## tetragonal IrCo8 in I4/mmm
PBEsol+DMFT results
electronic heat capacity coefficient γ: 84.753 mJ/(mol K²)

## tetragonal Co4ZnGa3 in P4/mmm, (110) face, 6.0 Å film
PBEsol+DMFT results
electronic heat capacity coefficient γ: 43.936 mJ/(mol K²)

## trigonal NbMo3Se7Te in P3m1, +2% biaxial strain in the (0001) plane, other dimensions held
PBEsol+DMFT results
electronic heat capacity coefficient γ: 8.66 mJ/(mol K²)

## tetragonal Ni2AuGa in P4/mmm, -1.2% biaxial strain in the (001) plane
PBEsol+DMFT results
electronic heat capacity coefficient γ: 4.644 mJ/(mol K²)

## HfTiN in Cmmm
PBEsol+DMFT results
electronic heat capacity coefficient γ: 3.840 mJ/(mol K²)

## monoclinic VAl in Cm
PBEsol+DMFT results
electronic heat capacity coefficient γ: 4.682 mJ/(mol K²)

## Co4Pt5Cd in P4/mmm
PBEsol+DMFT results
electronic heat capacity coefficient γ: 187.0 mJ/(mol K²)

## CrIr in P4/mmm
PBEsol+DMFT results
electronic heat capacity coefficient γ: 6.222 mJ/(mol K²)